Calculated properties

At the GFN1-xTB (tight binding) level, monoclinic As4Ga3In2Sb (space group Cm, monoclinic) shows a volume of the unit cell of 510.2 Å³ and a number of formula units Z of 2.
At the PET-MAD-S 1.6 (machine-learned potential) level, L12 LaPd3 (space group Pm-3m) shows a volume of the unit cell of 73.98 Å³, a number of formula units Z of 1 and a volume per atom of 18.49 Å³.
At the MACE-MPA-0+D3(BJ) (machine-learned potential) level, bismuthinite (Bi2S3) (space group Pnma) shows a unit cell volume of 487.5 Å³ and a number of formula units Z of 4.
According to r²SCAN, tetragonal Co4Fe3Si (space group P4/nmm, tetragonal) has a unit cell volume (Z = 2) of 179.4 Å³.
According to r2SCAN+rVV10, AcN (space group Pnma) has a unit cell volume (Z = 4) of 168.2 Å³ and a volume per atom of 21.02 Å³.
According to r²SCAN, Sr3Fe2CuO8 (space group Pmmm) has a unit cell volume of 168.4 Å³ and a number of formula units Z of 1.
At the SevenNet-0 (machine-learned potential) level, ScBi3As4O16 (space group P2) shows a cell volume V (24 atoms) of 312.1 Å³.
According to PBE+U, Mn2Cu3ZnF12 (space group Cmmm) has a cell volume (36 atoms) of 455.0 Å³.
At the r2SCAN+rVV10 level, orthorhombic Ag4Li (space group Immm, orthorhombic) shows a unit cell volume (10 atoms) of 164.7 Å³.
At the rev-vdW-DF2 level, Nb2MoS2Se4 (space group P3m1) shows a unit cell volume of 190.2 Å³ and a number of formula units Z of 1.
According to MACE-MPA-0 (machine-learned potential), monoclinic Ca2N4SnZr (space group P2/m, monoclinic) has a unit cell volume of 107.8 Å³ and a number of formula units Z of 1.
At the LAK level, rock salt NTi shows a conventional cell volume (Z = 4) of 78.25 Å³ and a volume per atom of 9.782 Å³.
At the PET-OMat-S (machine-learned potential) level, trigonal Al6CoCu3 (space group P3m1, trigonal) shows a unit cell volume (Z = 1) of 145.0 Å³.
According to r²SCAN, LaPd3Au9 (space group C2/m) has a unit-cell volume (26 atoms) of 484.4 Å³.
According to MACE-MPA-0 (machine-learned potential), hexagonal CeCu2Mg (space group P6_3/mmc, hexagonal) has a unit cell volume of 159.5 Å³ and a number of formula units Z of 2.
At the GGA-PBE level, hexagonal Re (space group P6_3/mmc, hexagonal) shows a volume of the unit cell of 59.63 Å³, a number of atoms in the cell of 4 and a volume per atom of 14.91 Å³.
According to r2SCAN+rVV10, Sr3As8Te3 (space group Pmn21) has a unit cell volume (56 atoms) of 1638 Å³ and a volume per atom of 29.25 Å³.
At the GGA-PBE level, wurtzite InP (space group P63mc) shows a unit-cell volume of 105.8 Å³, a number of atoms in the cell of 4 and a volume per atom of 26.44 Å³.
According to GGA-PBE, orthorhombic Ge2N2O (space group Cmc2_1, orthorhombic) has a cell volume (20 atoms) of 285.2 Å³.
According to r²SCAN, hexagonal AlPt (space group P6_3/mmc, hexagonal) has a unit cell volume (4 atoms) of 66.44 Å³.
According to r²SCAN, orthorhombic BaO7Si2Zn2 (space group Cmcm, orthorhombic) has a volume of the conventional unit cell (Z = 4) of 673.0 Å³ and a volume per atom of 14.02 Å³.
According to HSE, trigonal CeHfO6Sb (space group P-31c, trigonal) has a cell volume of 255.1 Å³ and a number of formula units Z of 2.
At the PBE+U level, orthorhombic BFeO4V (space group Pnma, orthorhombic) shows a unit cell volume of 290.1 Å³, a number of formula units Z of 4 and a volume per atom of 10.36 Å³.
At the GGA-PBEsol level, Lu2PdAl6 (space group P-3m1) shows a unit cell volume of 162.3 Å³, a number of atoms in the cell of 9 and a volume per atom of 18.04 Å³.